barium strontium rhodium oxide (Ba₂SrRhO₆) in Fm3̄m | DFT-r2SCAN | unit cell volume 624.0 Å³ | number of atoms in the cell 40
Ga-Al-Zn compound Ga₄AlZn₃ in Imm2 | DFT-PBE | unit cell volume 295.5 Å³ | number of atoms in the cell 16